| formula | space group | case | theory | remark | result |
|---|---|---|---|---|---|
| orthorhombic CuSbSe | Pnma | - | DFT (r2SCAN) | - | energy above hull 0.0 meV/atom; cohesive energy 3.16 eV/atom; states at Fermi level 0.02 per eV per atom; unenhanced Sommerfeld coefficient 0.15 mJ/(mol K²); density 5.90 g/cm³; formation energy with spin-orbit coupling -0.164 eV/atom |
| orthorhombic BaLaCuTe₂Se | Cmcm | - | r2SCAN+rVV10 | - | vibrational entropy (50 K) 48.6 J/(mol K); vibrational entropy (100 K) 120.6 J/(mol K); vibrational entropy (200 K) 214.2 J/(mol K); vibrational entropy (298 K) 271.8 J/(mol K); vibrational entropy (600 K) 375.0 J/(mol K); vibrational entropy (1000 K) 451.2 J/(mol K) |
| co-substituted Au₂Al (Zn on 5/16 Au sites, Ga on 2/8 Al sites) | - | - | DFT (r2SCAN) | it fails the test of stability | volume change on forming from the elements -1.60 %; heat of formation -0.249 eV/atom; energy above competing phases 0.068 eV/atom |
| tetragonal Sc₄HfAg | P4/mmm | - | DFT (r2SCAN) | - | energy above hull 81 meV/atom; cohesive energy 4.24 eV/atom; states at Fermi level 1.22 per eV per atom; unenhanced Sommerfeld coefficient 17.28 mJ/(mol K²); density 5.65 g/cm³; formation energy with spin-orbit coupling -0.022 eV/atom |
| tetragonal SrAg₅In | I-4m2 | - | DFT (r2SCAN) | - | energy above hull 9 meV/atom; cohesive energy 2.85 eV/atom; states at Fermi level 0.36 per eV per atom; unenhanced Sommerfeld coefficient 6.02 mJ/(mol K²); density 8.39 g/cm³ |
| Sc3Ru2Co | Cmmm | (010) surface, 6.6 Å film | PBEsol+DMFT | - | electronic heat capacity coefficient γ 29.172 mJ/(mol K²) |
| tetragonal Hf₃NbFe₂ | P4/mmm | - | DFT (r2SCAN) | - | energy above hull 85 meV/atom; cohesive energy 5.85 eV/atom; states at Fermi level 0.58 per eV per atom; unenhanced Sommerfeld coefficient 8.16 mJ/(mol K²); density 12 g/cm³; formation energy with spin-orbit coupling -0.053 eV/atom |
| Y4AlS3 | Pm-3m | temperature: 300 | self-consistent phonons (a learned potential corrected by r2SCAN, on DFT's structure as the potential relaxed it when warm) | - | vibrational entropy at 300 K by SCPH in a potential corrected to r2SCAN 240.0 J/(mol K); temperature from which it is stable by SCPH in a potential corrected to r2SCAN 0.0 K; anharmonicity σ, without zero-point motion, at 300 K by SCPH in a potential corrected to r2SCAN 0.17 |